DFT results

Calculations on clinoenstatite (MgSiO3) (space group P21/c) with r2SCAN yield a total spin moment of 0.00 μB per formula unit.
With r2SCAN+U, we obtain for ZnPtCrO3 (space group P1) a total spin moment of 0.00 μB per formula unit.
With PBEsol, we obtain for Fe2MnNZn (space group P4/mmm) (remark: another spin order may be lower) a total spin moment of 3.76 μB per formula unit.
With WC, we obtain for Au2Cu2Ni5 (space group Immm) (remark: another spin order may be lower) a total spin moment of 1.95 μB per formula unit.